First-principles data

crystal	symmetry	functional	result
BaCoSn₃	I4mm, tetragonal	PBEsol	volume of the conventional unit cell 245.0 Å³; number of atoms in the cell 10; volume per atom 24.50 Å³
cubic ScN	-	PET-MAD-S 1.6 (machine-learned potential)	unit-cell volume (8 atoms) 89.85 Å³; volume per atom 11.23 Å³
RbPb2Br5	I4/mcm	PBE	unit-cell volume 1126 Å³; number of formula units Z 4; volume per atom 35.18 Å³
O'3-NaNiO₂	-	vdW-DF3-opt2	unit cell volume (Z = 2) 79.28 Å³; volume per atom 9.910 Å³
PbCu₂O₃	C2/m, monoclinic	r²SCAN+U+rVV10	conventional cell volume 345.1 Å³; number of formula units Z 4
NdCoGa3	Pm-3m	PBE	unit cell volume 268.2 Å³; number of formula units Z 3; volume per atom 17.88 Å³
InAlPSb	Pmm2	PBEsol	cell volume (4 atoms) 107.9 Å³
Pt₂NiAl₃	Ibam, orthorhombic	LDA	cell volume (Z = 4) 382.2 Å³
YSc₃In₂P₆	C2/m, monoclinic	LDA	unit cell volume 466.0 Å³; number of formula units Z 2; volume per atom 19.42 Å³
BaLa₂ZnO₅	I4/mcm, tetragonal	PBE	volume of the conventional unit cell (36 atoms) 563.4 Å³
Sr11CaV24O72	Pm	r2SCAN	cell volume (Z = 1) 1338 Å³; volume per atom 12.39 Å³
LaScInN₃	Imm2, orthorhombic	PBEsol	cell volume 173.3 Å³; number of formula units Z 2
Ag₂YScO₄	C2/m, monoclinic	PBE	cell volume 247.5 Å³; number of formula units Z 2
ScZrP2	R-3m	r2SCAN	unit cell volume (hexagonal axes, Z = 3) 223.3 Å³
Zr₂CH	R-3m, rhombohedral	rVV10	unit cell volume (hexagonal axes, 12 atoms) 155.9 Å³
Cd₄MgSe₅	R-3m, rhombohedral	r2SCAN	volume of the conventional unit cell (hexagonal axes) 675.3 Å³; number of formula units Z 3